First-principles data

DFT-r2SCAN run on hexagonal aluminium monoxycarbide [P-6m2, #187] finished: mean atomic volume = 10.4 Å3/atom
DFT-r2SCAN run on KB2PO6 [Cc] finished: mean atomic volume = 10.6 Å3/atom